DFT results

Compound & Symmetry & Case & Method & Remark & Result \\
\hline
YIr2GeP & #107 & - & DFT-r2SCAN & - & average volume per atom 17 Å³ per atom \\
Re(0001) on baddeleyite-type ZrO2(−111) & - & - & r2SCAN+rVV10 with HSE06 band edges & - & electron barrier height 1.63 eV \\
Ba2LaGaS5 & #36 & - & r2SCAN+rVV10 & - & pressure derivative of the band gap -31.0 meV/GPa; calculated band gap volume deformation potential 1.35 eV; calculated aV (lowest direct gap) 1.35 eV; K 43.5 GPa \\
ZnBeTe2 & #31 & point defect v_Te, site 2a at 0 0.86 0.23, in the growth that favours it most & r2SCAN+rVV10 with HSE06 band edges & further charges may be stable & E_form at the VBM (q = +2) 1.39 eV; E_form at the VBM (q = +1) 2.42 eV; E_form at the VBM (q = 0) 2.66 eV; E_form at the VBM (q = -1) 4.28 eV; E_form at the VBM (q = -2) 5.78 eV \\
Y2Au2GeSi & #156 & - & DFT-r2SCAN & - & DOS(EF) 0.27 per eV per atom \\
Hg(PF6)Cl & #5 & - & r2SCAN+rVV10 & - & effective hole mass along the ab-plane normal 1.8 mₑ; hole mass along the a-axis 11 mₑ \\
Pd2AgAu9 & #123 & - & DFT-r2SCAN & - & number of 4d electrons per palladium atom in filled states 9.5; Pd 4d-band center vs. EF (occupied states) -2.04 eV; number of 4d electrons per silver atom in filled states 9.9; Ag 4d-band center vs. EF (occupied states) -4.49 eV; number of 5d electrons per gold atom in filled states 9.8; Au 5d-band center vs. EF (occupied states) -4.14 eV \\
InGaP2(100) [zincblende (110)]/HfS2(0001) junction & - & - & r2SCAN+rVV10 & - & W_sep 0.24 J/m2; shortest film–substrate distance 3.16 Å; interface dipole potential -0.25 eV \\
CaMg2Ga2N4 & Cm & electrons & HSE06 + spin-orbit coupling & - & maximum PF/τ at 300 K 2.0 ×10¹⁰ W/(m K² s); maximum PF/τ at 600 K 5.4 ×10¹⁰ W/(m K² s); maximum PF/τ at 900 K 9.6 ×10¹⁰ W/(m K² s) \\
amorphous As37Sb8Se55 & - & - & a learned potential & - & specific mass 4.422 g/cm3; number density 32.920 atoms/nm³; ⟨CN⟩ 2.482 \\
NiAs-type BaO & #194 & point defect Ce_Ba, in the growth that favours it most & r2SCAN with HSE06 band edges & further charges may be stable & formation energy (EF = Eg/2) -1.84 eV \\
HfSn2GeO8 & #35 & - & r2SCAN+D3(BJ) & - & lowest optical-branch frequency at the BZ center (negative for an imaginary mode) 97.42 cm^-1; average ε∞ 4.173; polarization-averaged long-wavelength refractive index 2.043 \\